NiMnSe3 (space group P21/c) was studied in r2SCAN+rVV10, where its magnetic moment per formula unit equals 0.00 μB. CdMnSn (space group P4/nmm) was studied in r²SCAN (remark: not the ground state), where its total magnetic moment per formula unit equals 0.00 μB. Ca$_3$Lu$_2$O$_6$ (space group C2/m) was studied in r²SCAN, where its net moment equals 0.00 μB/formula unit. Within r2SCAN+rVV10, PbCu(SO$_4$)(OH)$_2$ (space group P2$_1$/m) is found to have a magnetic moment per formula unit of 1.00 μB. Within r²SCAN, La3MnPO3Te (space group P4/nmm) is found to have a magnetic moment of 0.00 μB per formula unit. La2MnCrO6 (space group P21/c) was studied in r2SCAN+U, where its total magnetization per formula unit equals 0.00 μB. Within r²SCAN, Zr$_2$Co$_3$Ru (space group P6$_3$/mmc) is found to have a total moment μ$_{tot}$ of 0.00 μB per formula unit. Gd$_5$O$_4$(TeO$_3$)$_2$I$_3$ (space group C2/m) was studied in r²SCAN, where its magnetic moment equals 0.00 μB per formula unit. Within r2SCAN+U, Y$_4$Ti$_3$SnO$_{14}$ (space group R-3m) is found to have a magnetic moment per formula unit of 0.00 μB. orthorhombic KBaCrO₃ (space group Cmce, no. 64) was studied in PBE+U, where its total magnetization per formula unit equals 0.00 μB. FeCo$_2$Si$_3$ (space group Cmmm) was studied in r²SCAN, where its magnetic moment equals 2.15 μB/formula unit. Within r²SCAN, BeC$_4$O$_4$ (space group I-4) is found to have a total spin moment of 0.00 μB per formula unit. Cd3ZnS4 (space group P-43m) was studied in HSE06, where its total spin moment per formula unit equals 0.00 μB. SrRhPdO$_6$ (space group P312) was studied in r²SCAN (remark: other calculations of this phase find no net moment), where its total magnetization per formula unit equals 3.00 μB. Ca2ZnP2 (space group Cmc21) was studied in r2SCAN+rVV10, where its magnetic moment per formula unit equals 0.00 μB. lithium aluminum telluride (space group P-4m2) was studied in r2SCAN+rVV10, where its net magnetic moment equals 0.00 μB/formula unit. Within r2SCAN+rVV10, Pt$_2$In$_3$ (space group P-3m1) is found to have a magnetic moment of 0.00 μB per formula unit. Within LDA (VWN), nickel gallium sulfide (space group C2/m) is found to have a magnetic moment of 0.00 μB/formula unit. NbCo$_2$Al (space group P4/mmm) was studied in PBE (remark: other calculations of this phase find no net moment), where its magnetic moment equals 1.91 μB/formula unit. Within r2SCAN+rVV10, NaTlS$_3$ (space group P-1) is found to have a total moment μ$_{tot}$ of 0.00 μB per formula unit. Within r²SCAN, Cu$_2$SiSe$_3$ (space group Imm2) is found to have a magnetic moment per formula unit of 0.00 μB. Ni2MnGa (space group I4/mmm) was studied in r²SCAN, where its net moment per formula unit equals 4.73 μB. Fe$_4$Pd$_7$Pt (space group P-1) was studied in r²SCAN, where its magnetic moment equals 15.63 μB per formula unit. Within PBEsol, FeTi2Si2 (space group P4/mbm) (remark: other calculations of this phase find no net moment) is found to have a net magnetic moment of 0.82 μB per formula unit.